Computed values

[DFT (r2SCAN)] ZnSnF6 (zinc hexafluorostannate) (Fm-3m): energy above hull = 22 meV/atom, cohesive energy = 3.92 eV/atom, density = 3.94 g/cm³, formation energy with spin-orbit coupling = -2.663 eV/atom
[DFT (r2SCAN)] Cs2Ru(NO)Cl5·2H2O (P21/c): nearest neighbours (O–H) = 0.97 Å, nearest neighbours (O–N) = 1.14 Å, nearest neighbours (Ru–N) = 1.71 Å, nearest neighbours (H–Cl) = 2.07 Å, nearest neighbours (Ru–Cl) = 2.38 Å, nearest neighbours (Cs–O) = 3.05 Å